Calculated properties

crystal; space group; functional; result
Ir4NiW5; P21/m; r²SCAN; conventional cell volume (20 atoms) 290.6 Å³
AsGeK; P63mc; r²SCAN; volume of the conventional unit cell (Z = 2) 163.4 Å³
Pd7Se4; P21212; HSE06; "unit cell volume 382.6 Å³; number of atoms in the cell 22"
Si2Ti3; P4/mbm; HISS; "volume of the unit cell 147.6 Å³; number of formula units Z 2"